r2SCAN predicts that ordered PbS0.1Se0.1Te0.8 [C2/m] (remark: doubtful: it includes the strain energy of another functional's geometry) has a heat of formation of -0.51 eV atom⁻¹.
r²SCAN+SOC gives C10H12N2O2 [P21] a r²SCAN energy gap with spin-orbit interaction of 2.22 eV.
r²SCAN+rVV10 gives amorphous AlLaON (22.5 at.% Al, 19.2 at.% La, 50.2 at.% O and 8.2 at.% N) (remark: a learned potential made the glass) a Cahill-Pohl lower limit to the thermal conductivity at 300 K of 0.90 W/m·K, a Cahill-Pohl minimum thermal conductivity at high temperature of 1.0 W/m·K, a longitudinal sound speed c_L of 5.28 km s⁻¹ and a shear wave velocity of 2.70 km s⁻¹.
r²SCAN+rVV10 gives Ba5 In1 Te6 [C2/m] an electric field gradient V_zz at In of -0.087 ×10²¹ V/m², a η of the EFG at In of 0.47, an In NQCC (absolute value) of 1.62 MHz and a highest nuclear quadrupole resonance frequency of indium of 0.266 MHz.